Simulation summary

Crystal, Symmetry, Method, Density of states at the Fermi level [per eV per atom]
Lu5Re2C7, Cmmm, r2SCAN, 0.19
tetragonal Cr₄Pt₁₅Cu, "P4/mmm, tetragonal", r2SCAN, 1.19
orthorhombic BaSrCu₃CmO₇, "Pmm2, orthorhombic", r²SCAN+U, 0.20
In2GeTe4, I-42m, r²SCAN+rVV10, 0.031
monoclinic Mo₂Cr₃B₂, "C2/m, monoclinic", r2SCAN, 0.49
MgPd2Zn3, C2/m, r2SCAN, 0.28
orthorhombic CaYSn₂, "Pmc2₁, orthorhombic", r2SCAN, 0.64
Sc10Sn4N3, I4/mmm, r2SCAN, 0.59
hexagonal Y₆MnSb₂, "P6̄2m, hexagonal", r²SCAN+rVV10, 0.31
tetragonal Ag₁₂ZnSn₃, "P4/mmm, tetragonal", r2SCAN, 0.30
rhombohedral Y₃Fe₇B₂, "R3̄m, rhombohedral", r2SCAN, 0.32
Ti3Ir2Au, P4/mmm, r2SCAN, 0.72
Sr4Rh3C5, C2/m, r2SCAN, 0.26
EuHg5, Cmmm, r2SCAN, 0.49
pyrite-type lead(IV) oxide, "Pa3̄, cubic", r2SCAN, 0.043
Sc3MnRu4, P4/mmm, r2SCAN, 0.59